DFT results

We ran DFT-r2SCAN on Cu3AsS4 (P-43m) and found that its density is 4.50 g/cm³, its cohesive energy is 3.57 eV/atom and its states at Fermi level is 0.24 per eV per atom. In the lab, Cu3AsS4 (orthorhombic, Pmn21) shows a density of 4.37 g/cm³ (experimental).
We ran DFT-r2SCAN on ThFe4P12 (Im-3) and found that its bulk modulus is 171 GPa.
We ran DFT-HSE06 on KNO3 (R3m) and found that its calculated least direct gap is 5.18 eV, its density is 2.08 g/cm³ and its energy above competing phases is -133 meV/atom. Experimentally, KNO3 (orthorhombic, Pnma) has a density of 2.11 g/cm³ (298 K).
When Cs₂RbKO₄ (#5) is calculated with DFT-r2SCAN, the density is 4.01 g/cm³, the energy above competing phases is 24 meV/atom and the cohesive energy is 2.92 eV/atom.